{"formula": "PbZn2PSb", "sg": "P4mm, tetragonal", "xc": "PW91", "volume of the unit cell [Å³]": 129.5, "number of formula units Z": 1}
{"formula": "NiIrCu12", "sg": "P-1, triclinic", "xc": "r2SCAN+rVV10", "volume of the conventional unit cell (Z = 1) [Å³]": 160.6}
{"formula": "Al5PAs2Sb2", "sg": "I-4m2, tetragonal", "xc": "PET-OMAD-S+D3(BJ) (machine-learned potential)", "unit cell volume [Å³]": 479.2, "number of atoms in the cell": 20}
{"formula": "ZrSi3C4", "sg": "P3m1, trigonal", "xc": "MACE-MPA-0 (machine-learned potential)", "unit cell volume (16 atoms) [Å³]": 191.8}
{"formula": "HfZr9Al2", "sg": "P4/mmm, tetragonal", "xc": "r2SCAN meta-GGA", "conventional cell volume [Å³]": 261.2, "number of atoms in the cell": 12}
{"formula": "BaSrSn2Br12", "sg": "R-3m, rhombohedral", "xc": "SevenNet-0 (machine-learned potential)", "remark": "doubtful: it relaxed to a cell whose proportions differ from the given one's by over 8%", "volume of the unit cell (hexagonal axes) [Å³]": 2339, "number of formula units Z": 3}
{"formula": "Ti4C2GeZn", "sg": "P-6m2, hexagonal", "xc": "BEEF-vdW", "unit cell volume (8 atoms) [Å³]": 109.9}
{"formula": "LaNiP2", "sg": "I-4m2, tetragonal", "xc": "r2SCAN meta-GGA", "volume of the conventional unit cell (Z = 2) [Å³]": 147.6}
{"formula": "Ga2AlSb3", "sg": "P3m1, trigonal", "xc": "PET-OMAD-S (machine-learned potential)", "unit cell volume [Å³]": 172.3, "number of formula units Z": 1}
{"formula": "SrPdAs", "sg": "Cmcm", "xc": "GGA-PBEsol", "unit cell volume [Å³]": 277.0, "number of formula units Z": 4}
{"formula": "rocksalt hafnium nitride", "xc": "SevenNet-0 (machine-learned potential)", "unit cell volume [Å³]": 93.41, "number of formula units Z": 4}
{"formula": "NaLiPd6", "sg": "C2/m, monoclinic", "xc": "r2SCAN meta-GGA", "unit cell volume (16 atoms) [Å³]": 240.6}
{"formula": "Ca3GeAs", "sg": "Pm-3m, cubic", "xc": "PET-OMat-S (machine-learned potential)", "conventional cell volume (5 atoms) [Å³]": 167.0}
{"formula": "Li", "sg": "I4/mmm", "xc": "r2SCAN meta-GGA", "conventional cell volume (2 atoms) [Å³]": 41.91}
{"formula": "SrPb4", "sg": "I4/mmm, tetragonal", "xc": "r2SCAN meta-GGA", "cell volume V (10 atoms) [Å³]": 355.3}
{"formula": "Nb5Mo4Ni", "sg": "P4/mmm, tetragonal", "xc": "r2SCAN meta-GGA", "conventional cell volume [Å³]": 162.8, "number of atoms in the cell": 10, "volume per atom [Å³]": 16.28}